Simulation summary

With r²SCAN+rVV10, we obtain for PbTiO₃ (C2/m) a calculated electronic band gap of a single layer of 3.34 eV and a calculated monolayer band gap with spin-orbit coupling of 3.25 eV.
With r²SCAN+rVV10, we obtain for TiTaTe₄ (P2/m) a calculated electronic band gap of a single layer of 0.00 eV.
Calculations on CrSeBr (Pmmn) with DFT-HSE06 yield a calculated electronic band gap of a single layer of 1.19 eV.
Calculations on TaOAt₂ (C2/m) with r²SCAN+rVV10 yield a calculated electronic band gap of a single layer of 0.97 eV, a calculated Eg,dir (monolayer) of 1.03 eV and a calculated monolayer band gap with spin-orbit coupling of 0.74 eV.
With r²SCAN+rVV10, we obtain for ReCl₃ (R3̄m) a calculated electronic band gap of a single layer of 1.36 eV, a calculated Eg,dir (monolayer) of 1.37 eV and a calculated monolayer band gap with spin-orbit coupling of 1.27 eV.
With DFT-HSE06, we obtain for AsP (R-3m) a calculated electronic band gap of a single layer of 2.54 eV.
Calculations on ordered Hf₀.₅Zr₀.₅Se₃ (Pm) with DFT-HSE06 yield a calculated electronic band gap of a single layer of 1.25 eV.
Calculations on Mg₂Ga₂S₅ (P3̄m1) with DFT-HSE06 yield a calculated electronic band gap of a single layer of 2.49 eV.
With DFT-HSE06, we obtain for Ca₂SeBr₂ (P3̄m1) a calculated electronic band gap of a single layer of 4.34 eV.
With DFT-HSE06, we obtain for InCrSe₃ (Cmc2₁) a calculated electronic band gap of a single layer of 1.70 eV.
Calculations on PaSnBr₆ (C2/m) with DFT-HSE06 yield a calculated electronic band gap of a single layer of 3.12 eV.
Calculations on C₆H₆N₄Ni (Pbcn) with r²SCAN+rVV10 yield a calculated electronic band gap of a single layer of 2.23 eV.
Calculations on Na₂Hf(OH)₆ (R3̄) with DFT-HSE06 yield a calculated electronic band gap of a single layer of 5.74 eV.
Calculations on W₄PCl₁₁ (P1) with r²SCAN+U+rVV10 yield a calculated electronic band gap of a single layer of 2.01 eV and a calculated monolayer band gap with spin-orbit coupling of 1.98 eV.
With DFT-HSE06, we obtain for CaMnCl₆ (C2) a calculated electronic band gap of a single layer of 2.59 eV.
Calculations on C18H16CoN6O2S2 (P-1) with r²SCAN+rVV10 yield a calculated electronic band gap of a single layer of 1.43 eV and a calculated single-layer minimum direct Eg (same spin channel) of 1.43 eV.
Calculations on C₂₆H₂₆Cu₂N₈O₈ (P1̄) with DFT-HSE06 yield a calculated electronic band gap of a single layer of 3.96 eV.